DFT results

When positive charge carriers (holes) in tetragonal Ca4Sb2S (space group I-42d) is calculated with HSE06 + SOC, the max. power factor/τ (T = 300 K) is 3.4 ×10¹⁰ W/(m K² s), the max. power factor/τ (T = 600 K) is 11 ×10¹⁰ W/(m K² s) and the max. power factor/τ (T = 900 K) is 17 ×10¹⁰ W/(m K² s).